{"compound": "K2Ca(SO4)2·H2O", "space_group": "P21/m, #11", "method": "r2SCAN", "volume of the conventional unit cell [Å³]": 419.2, "number of formula units Z": 2}
{"compound": "CaTaTe3", "space_group": "P63/mmc", "method": "PBE", "conventional cell volume [Å³]": 310.4, "number of formula units Z": 2}
{"compound": "SrZrGe2O7", "space_group": "C2", "method": "r2SCAN", "cell volume (Z = 2) [Å³]": 306.7}
{"compound": "SrCuZn2Ga", "space_group": "Imm2", "method": "PBEsol", "unit cell volume (10 atoms) [Å³]": 189.3}
{"compound": "Sn3GeO8", "space_group": "I-42m, #121", "method": "MACE-MPA-0 (machine-learned potential)", "volume of the unit cell [Å³]": 269.1, "number of atoms in the cell": 24}
{"compound": "AlB2-type zirconium diboride", "method": "PET-OMAD-S (machine-learned potential)", "cell volume [Å³]": 30.23, "number of formula units Z": 1, "volume per atom [Å³]": 10.08}
{"compound": "TaFeAs", "space_group": "F-43m", "method": "r2SCAN", "unit-cell volume (12 atoms) [Å³]": 180.8}
{"compound": "BeCuGaSe3", "space_group": "Cm", "method": "PBEsol", "unit cell volume [Å³]": 240.2, "number of formula units Z": 2}
{"compound": "CsHgPO4", "space_group": "I-4, #82", "method": "PBE", "unit cell volume (Z = 2) [Å³]": 275.0}
{"compound": "TaMoRuPt", "space_group": "Pmmm, #47", "method": "HSE06", "cell volume [Å³]": 60.65, "number of atoms in the cell": 4}
{"compound": "Sn2Sb2Te5", "space_group": "P-3m1, #164", "method": "r2SCAN+rVV10", "cell volume V (Z = 1) [Å³]": 295.0}
{"compound": "Pt2HgTe3", "space_group": "P-3m1, #164", "method": "PBEsol", "unit cell volume [Å³]": 290.2, "number of atoms in the cell": 12, "volume per atom [Å³]": 24.19}
{"compound": "InAlPSb", "space_group": "P2221, #17", "method": "PBEsol", "volume of the unit cell [Å³]": 215.8, "number of atoms in the cell": 8}
{"compound": "WNbSb2", "space_group": "P-6m2", "method": "PBE", "cell volume V (4 atoms) [Å³]": 82.71, "volume per atom [Å³]": 20.68}
{"compound": "PbSi2Ge3", "space_group": "Cm, #8", "method": "PBEsol", "unit cell volume [Å³]": 582.0, "number of atoms in the cell": 24}
{"compound": "HfSeS", "space_group": "C2/m, #12", "method": "PBE+D3(BJ)", "unit-cell volume [Å³]": 275.3, "number of atoms in the cell": 12}
{"compound": "Dy6Cu16Al7", "space_group": "Fm-3m, #225", "method": "r2SCAN", "unit cell volume (Z = 4) [Å³]": 1832}
{"compound": "LuAgO2", "space_group": "P63/mmc, #194", "method": "r2SCAN+D3(BJ)", "unit-cell volume (Z = 2) [Å³]": 123.4}
{"compound": "Sr2SnHfO6", "space_group": "P4/mmm, #123", "method": "PW91", "unit cell volume [Å³]": 141.6, "number of atoms in the cell": 10}
{"compound": "Na4ZnP2", "space_group": "R-3m, #166", "method": "HSE06", "volume of the unit cell (hexagonal axes, 21 atoms) [Å³]": 528.5}
{"compound": "Li2CoTiO4", "space_group": "C2/m", "method": "MACE-MPA-0 (machine-learned potential)", "cell volume [Å³]": 150.5, "number of atoms in the cell": 16, "volume per atom [Å³]": 9.405}
{"compound": "chalcopyrite CdSnAs2", "space_group": "I-42d", "method": "SOGGA", "unit cell volume (16 atoms) [Å³]": 443.0}
{"compound": "Ta2Co4AlAg", "space_group": "Cmmm", "method": "PET-OMat-S (machine-learned potential)", "unit-cell volume (16 atoms) [Å³]": 215.2}
{"compound": "ScZr2N", "space_group": "P-3m1, #164", "method": "r2SCAN", "conventional cell volume [Å³]": 144.2, "number of formula units Z": 2}